Computed values

According to DFT-r2SCAN, NiZn2 (space group Cmcm) has a states at the Fermi level of 0.33 per eV per atom.
At the DFT-r2SCAN level, SrEuAg2S2F2 (space group P4mm) shows a states at the Fermi level of 0.28 per eV per atom.
According to DFT-r2SCAN, RuPtAs6 (ruthenium platinum arsenide) (space group C2/m) has a states at the Fermi level of 0.005 per eV per atom.
According to DFT-r2SCAN, Sr2Pd9Sn4 (space group P-3m1) has a states at the Fermi level of 0.44 per eV per atom.
According to DFT-r2SCAN, Y4GaSiN (space group Cmcm) has a states at the Fermi level of 0.12 per eV per atom.
According to DFT-r2SCAN, the Ti-Ir-Cu compound Ti6Ir5Cu (space group Immm) has a states at the Fermi level of 0.89 per eV per atom.
At the DFT-r2SCAN level, La4GaC (lanthanum gallium carbide) (space group Cmc21) shows a states at the Fermi level of 0.67 per eV per atom.
According to DFT-r2SCAN, the Rh-Ir-Pd compound Rh2IrPd (space group R-3m) has a states at the Fermi level of 1.22 per eV per atom.
At the DFT-r2SCAN level, the Hf-Ir compound HfIr (space group Cmcm) shows a states at the Fermi level of 0.31 per eV per atom.
According to DFT-r2SCAN, Mg4PdGa (space group I422) has a states at the Fermi level of 0.31 per eV per atom.
At the r²SCAN+rVV10 level, Ac2HgO2 (actinium mercury oxide) (space group I4/mmm) shows a states at the Fermi level of 0.47 per eV per atom.
At the DFT-r2SCAN level, the Ta-Ni-Pd compound TaNiPd2 (space group Pmmn) shows a states at the Fermi level of 0.52 per eV per atom.
According to DFT-r2SCAN, the Pd-Cu-Ga compound PdCu5Ga2 (space group Pbam) has a states at the Fermi level of 0.32 per eV per atom.
According to DFT-r2SCAN, Sc4In3Si (scandium indium silicide) (space group Pmm2) has a states at the Fermi level of 0.82 per eV per atom.
According to DFT-r2SCAN, the Y-Ag-Zn compound YAgZn (space group P63/mmc) has a states at the Fermi level of 0.76 per eV per atom.
According to DFT-r2SCAN, the Rh-Au-Zn compound RhAu6Zn12 (space group R-3m) has a states at the Fermi level of 0.19 per eV per atom.